Li<sub>2</sub>CO<sub>3</sub> (space group #20) | r²SCAN | density ρ: 2.09 g/cc | energy above the convex hull of competing phases: 17 meV/atom | cohesive energy per atom: 5.22 eV per atom [measured: Li2CO3 (monoclinic, C2/c): density 2.11 g/cm³ (298 K)]
Be<sub>3</sub>Mn (space group #65), nonmagnetic calculation | PBE | density ρ: 3.82 g/cc | cohesive energy per atom: 3.71 eV per atom | electronic density of states at the Fermi level N(E<sub>F</sub>): 0.54 per eV per atom